Simulation summary

Task: estimate the DFT-r2SCAN result for Y6SbAs2S3 [C2/m, No. 12].
Answer: mean energy of the filled arsenic 4s states measured from the Fermi level -11.41 eV, arsenic 4p occupation number per atom 3.9, mean energy of the filled arsenic 4p states measured from the Fermi level -3.29 eV, sulfur 3p occupation number per atom 4.7 and mean energy of the filled sulfur 3p states measured from the Fermi level -5.30 eV

Q: What does r2SCAN+rVV10 give for Cs3Rb2US6 [C2/m, No. 12]?
A: The mean energy of the filled uranium 5f states measured from the Fermi level is -0.90 eV, the sulfur 3p occupation number per atom is 4.7 and the mean energy of the filled sulfur 3p states measured from the Fermi level is -1.23 eV.

Task: estimate the r2SCAN+rVV10 result for Rb2SrInSb2 [Ibam, No. 72].
Answer: mean energy of the filled antimony 5s states measured from the Fermi level -9.24 eV, antimony 5p occupation number per atom 4.3 and mean energy of the filled antimony 5p states measured from the Fermi level -2.20 eV

Task: estimate the DFT-r2SCAN result for GaTi2V2S8 [Imm2, No. 44].
Answer: mean energy of the filled vanadium 3d states measured from the Fermi level -2.06 eV, sulfur 3p occupation number per atom 4.6 and mean energy of the filled sulfur 3p states measured from the Fermi level -3.47 eV

Task: estimate the r2SCAN+rVV10 result for TaNb2WSe8 [Imm2, No. 44].
Answer: mean energy of the filled selenium 4p states measured from the Fermi level -3.09 eV

Task: estimate the DFT-r2SCAN result for Y4InSnC2 [P-6m2, No. 187].
Answer: mean energy of the filled tin 5s states measured from the Fermi level -6.88 eV, tin 5p occupation number per atom 2.8, mean energy of the filled tin 5p states measured from the Fermi level -1.77 eV, carbon 2p occupation number per atom 3.4 and mean energy of the filled carbon 2p states measured from the Fermi level -1.57 eV